Calculated properties

Zr3Pd12In (P4/mmm)
functional: r²SCAN
elastic constant C$_{11}$: 263 GPa
elastic constant C$_{12}$: 137 GPa
elastic constant C$_{13}$: 137 GPa
elastic constant C$_{33}$: 257 GPa
elastic constant C$_{44}$: 96.5 GPa
elastic constant C$_{66}$: 99.1 GPa

hexagonal Y$_6$MnBi$_2$ (P$\bar{6}$2m)
functional: r²SCAN
formation energy from the elements: -0.6 eV per atom

TlPtBiO6 (P312), -0.8% biaxial strain in the (10-10) plane
functional: r²SCAN
V/N: 13 Å^3/atom

Zr2IrRh3 (R-3m)
functional: LAK
remark: doubtful: it includes the strain energy of another functional's geometry
formation energy from the elements: -0.6 eV per atom

Cu2FeAlO4 (P-3m1)
functional: r2SCAN+U
density: 5.33 g/cm^3
decomposition energy ΔE$_d$ (compound minus competing phases): 25 meV/atom

film of bcc Ta (110) on α-SeO$_2$ (100)
functional: r2SCAN+rVV10
shortest interatomic distance across the interface: 1.90 angstrom
interface dipole barrier: -0.88 eV

CaRu2Ga3 (P6/mmm)
functional: r²SCAN
Ca 3d partial density of states at the Fermi level per eV per Ca atom: 0.25
Ru 4d partial density of states at the Fermi level per eV per Ru atom: 0.76
Ga 4s partial density of states at the Fermi level per eV per Ga atom: 0.026
Ga 4p partial density of states at the Fermi level per eV per Ga atom: 0.24

(0001) hexagonal RbCd(CO$_3$)F surface (P$\bar{6}$m2), top layer a half layer of RbF, then CdCO$_3$, from the bulk band edges
functional: HSE06
conduction band minimum below the vacuum level: 2.2 eV

tetragonal ZnIn$_2$SnP$_4$ (I$\bar{4}$2m)
functional: HSE06
theoretical energy band gap: 1.5 eV

cubic Sc$_4$C$_3$ (I$\bar{4}$3d)
functional: r2SCAN+rVV10
density: 3.87 g/cm^3
decomposition energy ΔE$_d$ (compound minus competing phases): -57 meV/atom
cohesion energy: 6.38 eV per atom

tetragonal Mg$_2$ZnN$_2$ (I4/mmm), aluminum incorporated on the zinc sublattice (AlZn), Δμ from equilibrium with the host's decomposition products
functional: r2SCAN with HSE06 band edges
ΔH$_f$ (E$_F$ = E$_{VBM}$ + E$_g$/2): 2.22 eV

VNiIr2 (P4/mmm)
functional: r2SCAN with spin–orbit coupling
orbital moment μ$_L$ of V for spins parallel to the c axis: -0.005 μB

orthorhombic GaPoCl (Pnnm)
functional: r2SCAN+rVV10
exfoliation energy (E$_{exf}$): 17.4 meV/Å^2
per-atom exfoliation energy: 72 meV/atom
monolayer E$_{vac}$ − E$_{VBM}$: 6.18 eV
monolayer electron affinity: 3.99 eV

Mn6ZnSn (P-6m2), on the lattice of Mn6ZnGe
functional: PBEsol
theoretical energy band gap: 0.0 eV

cubic YMgPtCu (F$\bar{4}$3m)
functional: r²SCAN
plasma energy ħω_p: 6.26 eV
root-mean-square Fermi velocity: 6.94 ×10⁵ m/s
λ × ρ$_0$: 9.17 ×10⁻¹⁶ Ω m²

orthorhombic La$_3$Pd$_2$Ag$_9$ (Immm)
functional: r²SCAN
real permittivity ε′ at 633 nm: -5.5
dielectric loss factor ε″ at 633 nm wavelength: 11

tetragonal Bi$_2$O$_2$Se (I4/mmm), +1.5% uniaxial strain parallel to [100]
functional: PET-MAD-S 1.6 (machine-learned potential)
strain energy per atom: 1.604 meV/atom
stress along the uniaxial loading direction (positive for tension): 1.839 GPa

cubic Sr(NO$_3$)$_2$ (Pa$\bar{3}$), vacant strontium site (VSr), Δμ from equilibrium with the host's decomposition products
functional: r2SCAN with HSE06 band edges
formation energy (charge +1, Fermi level at VBM): 5.30 eV
formation energy (charge 0, Fermi level at VBM): 6.38 eV
formation energy (charge -1, Fermi level at VBM): 7.55 eV
formation energy (charge -2, Fermi level at VBM): 11.04 eV

rhombohedral PbGe(BO$_3$)$_2$ (R$\bar{3}$)
functional: r²SCAN
theoretical energy band gap: 4.5 eV

VB4O7 (Cmcm), at 300 K
functional: r2SCAN+U
percentage ratio of third-order to harmonic forces under classical thermal sampling: 10
percentage contribution of four-phonon processes to the scattering of heat-carrying phonons: 2
coherence contribution to lattice thermal conductivity in percent: 2

(10$\bar{1}$0) trigonal HfNi$_3$Zn$_2$ surface (P$\bar{3}$m1), 7.2 Å thick
functional: PBEsol
E$_{vac}$ − E$_F$: 4.0 eV

monoclinic C$_8$H$_{12}$MnN$_{10}$O$_2$ (Cc)
functional: r2SCAN+rVV10
bulk modulus B$_0$: 19 GPa

monoclinic Mg$_8$Pd$_2$Zn (C2/m)
functional: r²SCAN
Pd-site V$_{zz}$: 2.15 ×10²¹ V/m²
Pd quadrupolar asymmetry parameter η$_Q$: 0.55
Pd quadrupolar coupling magnitude: 34.2 MHz
highest nuclear quadrupole resonance frequency of palladium: 9.76 MHz
Zn-site V$_{zz}$: -2.71 ×10²¹ V/m²
Zn quadrupolar asymmetry parameter η$_Q$: 0.61

tetragonal SrCuAuSi$_2$ (I$\bar{4}$m2)
functional: r²SCAN
average atomic basin volume of strontium from Bader analysis: 17.3 Å3
average atomic basin volume of copper from Bader analysis: 15.2 Å3
average atomic basin volume of gold from Bader analysis: 23.7 Å3
average atomic basin volume of silicon from Bader analysis: 18.3 Å3